P63mc BeO(10-10) on P-3m1 Ag2BaS2(10-11) was studied in r2SCAN+rVV10 with HSE06 band edges, where its valence band offset ΔEv (positive if lower in Ag2BaS2) equals -3.29 eV and its conduction band offset ΔEc (positive if lower in Ag2BaS2) equals 4.31 eV.
the Si3Ge (110) (P-4m2) [diamond structure (100)]/ZnSnP2 (100) (I-42d) heterojunction was studied in r2SCAN+rVV10 (remark: not checked against measurements), where its valence band offset ΔEv (positive if lower in ZnSnP2) equals -0.09 eV and its conduction band offset ΔEc (positive if lower in ZnSnP2) equals -0.93 eV.
Within r2SCAN+rVV10 with HSE06 band edges, the Ba2In2O5 (100) (Ima2)/InGaSb2 (112) (P-4m2) [zincblende (110)] heterojunction is found to have a valence band offset ΔEv (positive if lower in InGaSb2) of -1.89 eV and a conduction band offset ΔEc (positive if lower in InGaSb2) of 0.173 eV.
Within r2SCAN+rVV10 with HSE06 band edges, the SrHfO3 (010) (Pnma)/BaTiO3 (100) (P4mm) heterojunction is found to have a valence band offset ΔEv (positive if lower in BaTiO3) of -0.433 eV and a conduction band offset ΔEc (positive if lower in BaTiO3) of 2.03 eV.
the LaGaO3 (110) (Pnma)/ZnSiO3 (100) (C2/c) heterojunction was studied in r2SCAN+rVV10 with HSE06 band edges, where its valence band offset ΔEv (positive if lower in ZnSiO3) equals 0.401 eV and its conduction band offset ΔEc (positive if lower in ZnSiO3) equals 0.355 eV.
Within r2SCAN+rVV10 with HSE06 band edges, the PbSe (111) (Fm-3m)/SnSe2 (0001) (P-3m1) heterojunction is found to have a valence band offset ΔEv (positive if lower in SnSe2) of 1.28 eV and a conduction band offset ΔEc (positive if lower in SnSe2) of 0.317 eV.
the CuGaSe2 (110) (I-42d)/CdTe (110) (F-43m) heterojunction was studied in r2SCAN+rVV10 with HSE06 band edges, where its valence band offset ΔEv (positive if lower in CdTe) equals 0.27 eV and its conduction band offset ΔEc (positive if lower in CdTe) equals 0.34 eV.
the CaSe (100) (Fm-3m)/CsS (011) (Immm) heterojunction was studied in r2SCAN+rVV10 with HSE06 band edges, where its valence band offset ΔEv (positive if lower in CsS) equals -0.78 eV and its conduction band offset ΔEc (positive if lower in CsS) equals -0.63 eV.
Within r2SCAN+rVV10 with HSE06 band edges, the YCuO2 (10-10) (P63/mmc)/Gd3BiO3 (001) (C2/m) heterojunction (remark: 4f levels left out) is found to have a valence band offset ΔEv (positive if lower in Gd3BiO3) of -2.89 eV and a conduction band offset ΔEc (positive if lower in Gd3BiO3) of 0.42 eV.
the Tm2O3 (110) (Ia-3)/InP (110) (F-43m) heterojunction was studied in r2SCAN+rVV10 with HSE06 band edges (remark: 4f levels left out), where its valence band offset ΔEv (positive if lower in InP) equals -2.02 eV and its conduction band offset ΔEc (positive if lower in InP) equals 2.24 eV.
the InNbO4 (110) (P2/c)/Y2O3 (110) (Ia-3) heterojunction was studied in r2SCAN+rVV10 with HSE06 band edges, where its valence band offset ΔEv (positive if lower in Y2O3) equals -0.286 eV and its conduction band offset ΔEc (positive if lower in Y2O3) equals -1.10 eV.
the CuScO2 (11-22) (P63/mmc)/ZnCN2 (110) (I-42d) heterojunction was studied in r2SCAN+rVV10 with HSE06 band edges, where its valence band offset ΔEv (positive if lower in ZnCN2) equals 1.19 eV and its conduction band offset ΔEc (positive if lower in ZnCN2) equals -0.07 eV.
the CuBr (100) (F-43m)/Al2O3 (100) (C2/m) heterojunction was studied in r2SCAN+rVV10 with HSE06 band edges, where its valence band offset ΔEv (positive if lower in Al2O3) equals 2.64 eV and its conduction band offset ΔEc (positive if lower in Al2O3) equals -1.81 eV.
the ZnSnAs2 (100) (I-42d)/InGaP2 (001) (P-4m2) [zincblende (100)] heterojunction, coincidence cell 4 was studied in r2SCAN+rVV10 with HSE06 band edges (remark: not checked against measurements), where its valence band offset ΔEv (positive if lower in InGaP2) equals 0.51 eV and its conduction band offset ΔEc (positive if lower in InGaP2) equals -0.62 eV.
the CaS (100) (Fm-3m)/InGaN2 (100) (Pmc21) [wurtzite (11-20)] heterojunction was studied in r2SCAN+rVV10 with HSE06 band edges, where its valence band offset ΔEv (positive if lower in InGaN2) equals -0.763 eV and its conduction band offset ΔEc (positive if lower in InGaN2) equals 1.04 eV.
Within r2SCAN+rVV10 with HSE06 band edges, the K2HgO2 (110) (I4/mmm)/YSF (0001) (P63/mmc) heterojunction is found to have a valence band offset ΔEv (positive if lower in YSF) of 0.30 eV and a conduction band offset ΔEc (positive if lower in YSF) of 0.05 eV.
Within r2SCAN+rVV10 with HSE06 band edges, the GeO2 (10-10) (P3121)/AlPO4 (10-10) (P3121) heterojunction is found to have a valence band offset ΔEv (positive if lower in AlPO4) of -0.34 eV and a conduction band offset ΔEc (positive if lower in AlPO4) of -2.75 eV.
Within r2SCAN+rVV10 with HSE06 band edges, the CdZnTe2 (100) (P-4m2) [zincblende (110)]/MgF2 (110) (P42/mnm) heterojunction is found to have a valence band offset ΔEv (positive if lower in MgF2) of 5.62 eV and a conduction band offset ΔEc (positive if lower in MgF2) of -2.48 eV.
I41/a BaWO4(001) on Pnma CaTiO3(010) was studied in r2SCAN+rVV10 with HSE06 band edges, where its valence band offset ΔEv (positive if lower in CaTiO3) equals -0.871 eV and its conduction band offset ΔEc (positive if lower in CaTiO3) equals 1.42 eV.
the TlBr (100) (Pm-3m)/SrBi2Ta2O9 (100) (Cmc21) heterojunction was studied in r2SCAN+rVV10 with HSE06 band edges, where its valence band offset ΔEv (positive if lower in SrBi2Ta2O9) equals 2.74 eV and its conduction band offset ΔEc (positive if lower in SrBi2Ta2O9) equals 0.853 eV.
Within r2SCAN+rVV10 with HSE06 band edges, the RbLuS2 (0001) (R-3m)/CuInS2 (101) (I-42d) heterojunction is found to have a valence band offset ΔEv (positive if lower in CuInS2) of 0.671 eV and a conduction band offset ΔEc (positive if lower in CuInS2) of 2.72 eV.
the Cu3PSe4 (010) (Pmn21)/Rb2Se3 (110) (Cmc21) heterojunction was studied in r2SCAN+rVV10 with HSE06 band edges, where its valence band offset ΔEv (positive if lower in Rb2Se3) equals 0.44 eV and its conduction band offset ΔEc (positive if lower in Rb2Se3) equals -0.03 eV.
the MgSe (100) (Fm-3m)/LiOH (001) (P4/nmm) heterojunction was studied in r2SCAN+rVV10 with HSE06 band edges, where its valence band offset ΔEv (positive if lower in LiOH) equals 2.64 eV and its conduction band offset ΔEc (positive if lower in LiOH) equals -1.01 eV.
Within r2SCAN+rVV10 with HSE06 band edges, R-3m KDyS2(10-14) on Immm CsO(011) (remark: 4f levels left out) is found to have a valence band offset ΔEv (positive if lower in CsO) of -2.24 eV and a conduction band offset ΔEc (positive if lower in CsO) of -2.30 eV.